Calculated properties

crystal	symmetry	system	method	remark	result
AgCu2TaSe4	P-42m	-	r²SCAN+rVV10	-	bulk modulus B 34 GPa
PoCl	C2/m, no. 12	ε_biax = +0.75% in the (001) plane	HSE06+D3(BJ)	-	calculated smallest direct gap 1.011 eV
interface between CoSi and diamond(100)	-	-	DFT-r2SCAN	-	interfacial energy 4.09 J/m2
Zr7W2Ge2C8	P63/mmc	(0001) surface	DFT (LDA)	-	surface energy per unit area 1.71 J/m2
Sc₂CO	R3̄m, no. 166	-	DFT-r2SCAN	-	ΔH_f -2.06 eV/atom
Zr₂P₂O	C2/m, no. 12	ε_biax = -2% in the (100) plane	DFT-PBEsol	-	wavenumber of the lowest-lying optical phonon at the Brillouin zone centre (negative if imaginary) 109.0 cm-1
LaMgIn₂	P4/mmm, no. 123	-	DFT-r2SCAN	-	unscreened free-carrier plasma energy ħω_p 4.50 eV; minimum Drude plasma frequency over polarization directions 4.40 eV; first (lowest) plasmon energy 11.78 eV; localized surface plasmon resonance quality factor −ε_1/ε_2 at 633 nm 0.69; α_s (opaque sample) 35 %; luminous transmittance of a 10 nm thick film 24 %
trigonal LaSc₃(BO₃)₄	-	at T = 600 K	DFT-r2SCAN	-	single-grain lattice thermal conductivity κ_l (a axis, 100 nm grain) 1.9 W m⁻¹ K⁻¹; single-grain lattice thermal conductivity κ_l (b axis, 100 nm grain) 1.9 W m⁻¹ K⁻¹; phonon thermal conductivity in the c direction inside one 100 nm grain 1.6 W m⁻¹ K⁻¹
Y3InO	Pm-3m	-	DFT-r2SCAN	-	phonon cutoff frequency 386 cm-1; centroid of the phonon DOS 172 cm-1; Debye characteristic temperature from the first moment of the phonon spectrum 331 K; width of the largest phonon bandgap 107 cm-1; zero-point energy 32.1 meV per atom; specific heat at constant volume at 298 K 0.292 J/g·K
Mg3VO4	R-3m	-	r²SCAN+U	-	largest local moment 2.17 Bohr magnetons; μ_0M_s 0.00 T; energy advantage of parallel spin alignment over the best alternative arrangement -280 meV per magnetic atom
Gd₅Lu₃O₁₂	I2₁2₁2₁, no. 24	-	DFT-r2SCAN	-	shear modulus of elasticity 63.4 GPa; modulus of elasticity 166 GPa; Poisson's ratio 0.31; crystallographic density D_x 8.30 g cm⁻³; bulk modulus 148 GPa; universal elastic anisotropy index 0.09
Sc₂Ir₃Si₅	Ibam, no. 72	-	DFT-r2SCAN	-	mean atoms-in-molecules (AIM) charge on Sc 1.66 e; mean atoms-in-molecules (AIM) charge on Ir -2.46 e; mean atoms-in-molecules (AIM) charge on Si 0.81 e
Cu₂GaAlTe₄	I4̄, no. 82	Va_{Te}	the study of a defect in HSE06 (with r²SCAN+rVV10's lattice and size correction)	-	HSE06 defect acceptor level above the VBM 1.07 eV; energy distance from the anion vacancy's deepest charge transition level to the closer band edge with the HSE06 hybrid functional 0.62 eV; E_C − E_D (HSE06) 1.58 eV
2H-AgCoO₂	P6₃/mmc, no. 194	Coᵢ	r²SCAN with HSE06 band edges	further charges may be stable	zero-phonon line energy E_ZPL for capture of an electron by the defect with charge +1 1.53 eV; relaxation energy for electron capture in charge state +1 0.08 eV; peak photon energy emitted if electron capture by the +1 charge state is radiative 1.45 eV; emission bandwidth at 300 K for electron capture by a center of charge +1 0.15 eV
K₄Y₃SbSe₈	R3̄m, no. 166	-	r²SCAN+rVV10	-	r.m.s. amplitude of thermal vibration of Se along the c-axis at T = 298 K 0.099 Å; √⟨u_⊥c²⟩ of Se at 298 K 0.098 Å
CePt₂P₂	I4/mmm, no. 139	-	DFT-PBEsol	-	crystallographic density D_x 11.74 g cm⁻³; average nearest-neighbor distance 2.514 Å; length of lattice vector a 4.037 Å; c 10.28 Å; mean bond length between the Pt site and its 4 nearest neighbours 2.476 Å